Calculated properties

Within TM, FeRu₄Co₄Ni intermetallic (space group P4/m) (remark: doubtful; another spin order may be lower) is found to have a total spin moment of 9.76 μB/formula unit. zirconium diarsenide (ZrAs₂) (space group Pnnm) was studied in r²SCAN, where its M_tot equals 0.00 μB per formula unit. HgCuSBr (space group Pmma) was studied in HSE06+D3, where its magnetic moment equals 0.00 μB/formula unit. Li₄B₃C (space group P3̄m1) was studied in r²SCAN+rVV10, where its total magnetic moment per formula unit equals 0.00 μB. pyrochlore Tl₂Ge₂O₇ was studied in r²SCAN, where its total magnetic moment per formula unit equals 0.00 μB. Pd2Cu5Be5 (space group P4/nmm) was studied in GGA-PBEsol, where its magnetic moment equals 0.00 μB per formula unit. CrAu2 (space group Fmmm) was studied in MS-B86bl, where its magnetic moment equals 0.00 μB/formula unit. TiPd₅Cd₂ intermetallic (space group I4/mmm) was studied in r²SCAN, where its net magnetic moment equals 0.00 μB/formula unit. Within GGA-PBE, tetrataenite (FeNi) is found to have a total spin moment per formula unit of 3.23 μB. HgCd3Se4 (space group C2/m) was studied in r²SCAN+rVV10, where its total magnetization per formula unit equals 0.00 Bohr magnetons. Within r²SCAN+rVV10, Ba2La2Bi2Sb (space group R-3m) (remark: the magnetic order is undecided) is found to have a total spin moment per formula unit of 1.00 μB. strontium platinum rhodium oxide (SrPtRh₂O₆) (space group Cmcm) was studied in r²SCAN, where its total magnetization per formula unit equals 0.00 Bohr magnetons. Ba3Tm4O9 (space group R3) was studied in r²SCAN (remark: 4f moments left out), where its net magnetic moment equals 0.00 μB per formula unit. Within r²SCAN+rVV10, Sc3GaC (space group Pm-3m) is found to have a total spin moment of 0.00 μB per formula unit. strontium hafnium titanium oxide (Sr₂HfTiO₆) (space group Pc) was studied in HSE, where its magnetic moment equals 0.00 μB per formula unit. Within GGA-PBEsol, rock-salt ScSe (space group Fm-3m) is found to have a total magnetic moment of 0.00 μB/formula unit. Cr₂Cu₂Sr₂TeS₅ (space group Pm) was studied in GGA-PBEsol (remark: another spin order may be lower), where its magnetic moment per formula unit equals 6.0 μB. CrFePd₅Pt intermetallic (space group Amm2) was studied in GGA-PBEsol (remark: another spin order may be lower), where its total magnetic moment equals 7.07 μB/formula unit. scandium manganese silicide (ScMn₃Si) (space group Fm3̄m) was studied in r²SCAN, where its total magnetization per formula unit equals 0.1 Bohr magnetons. Within r²SCAN, BaPbS4 (space group C2) is found to have a M_tot of 0.00 μB per formula unit. Within r²SCAN+rVV10, Na2InNbS4 (space group I-42m) is found to have a magnetic moment of 0.00 μB/formula unit. NaPuMoO₈S (space group I4̄) was studied in r²SCAN, where its total magnetization per formula unit equals 5.00 Bohr magnetons. Within r²SCAN, NaLi2BN2 (space group Pnnm) is found to have a total spin moment of 0.00 μB/formula unit. Within r²SCAN, Cs2HF (space group P4/mmm) is found to have a net magnetic moment of 0.00 μB per formula unit. Within r²SCAN, Ta₂Mg₂SrBaN₆ (space group P2/c) is found to have a total spin moment of 0.00 μB per formula unit. Sc₂SbP (space group R3̄m) was studied in r²SCAN, where its magnetic moment per formula unit equals 0.00 μB. Ga₈B₉N₉Se₈ (space group R3̄m) was studied in r²SCAN+rVV10, where its magnetic moment equals 0.00 μB/formula unit. Al₂KGeAs (space group P3̄m1) was studied in r²SCAN+rVV10, where its magnetic moment equals 0.00 μB per formula unit. titanium gold indium carbide (Ti₄AuInC₂) (space group P6̄m2) was studied in r²SCAN, where its net magnetic moment equals 0.49 μB per formula unit. Within r²SCAN, V₃NbFe₂ intermetallic (space group P4/mmm) (remark: doubtful) is found to have a total magnetic moment per formula unit of 0.34 μB. Within HLE16, CrRbTeS (space group Cm) (remark: another spin order may be lower) is found to have a net moment per formula unit of 3.0 μB. Within r²SCAN+U, titanium tungsten oxide (TiW₃O₈) (space group Pm) is found to have a net moment of 0.00 μB/formula unit.